- CGe₁₃ (I4̄m2): PET-OMat-S (machine-learned potential) volume of the unit cell 615.0 Å³, number of formula units Z 2
- WSi (Pm-3m): PET-MAD-S 1.6 (machine-learned potential) cell volume (2 atoms) 28.03 Å³
- Ba₂RhPd (R3m): HISS+SOC cell volume V (hexagonal axes) 459.6 Å³, number of atoms in the cell 12
- CuAg2C3N3Se3 (Cm): GGA-PBEsol volume of the conventional unit cell (24 atoms) 540.9 Å³, volume per atom 22.54 Å³
- MgZnHF₃ (Cmcm): SevenNet-0 (machine-learned potential) unit cell volume 276.0 Å³, number of formula units Z 4
- MnCo₃ (R3̄m): MEAM (force field) conventional cell volume (hexagonal axes, 36 atoms) 401.8 Å³, volume per atom 11.16 Å³
- normal spinel Mg₂TiO₄ (Fd3̄m): optB88-vdW conventional cell volume 605.8 Å³, number of atoms in the cell 56
- FrHgCu₂S₂ (C2/m): GGA-PBEsol conventional cell volume (12 atoms) 336.7 Å³
- Ca₄Fe₉O₁₇ (C2): r²SCAN volume of the conventional unit cell 697.2 Å³, number of formula units Z 2, volume per atom 11.62 Å³
- K₅CoP₂ (P6₃/mmc): GGA-PBE conventional cell volume (Z = 2) 512.0 Å³
- TaN₂ (C2/m): r²SCAN unit cell volume (24 atoms) 277.7 Å³
- ordered GaTe₀.₅Se₀.₅ (R3m): r²SCAN+rVV10 volume of the conventional unit cell (hexagonal axes) 327.8 Å³, number of atoms in the cell 12, volume per atom 27.32 Å³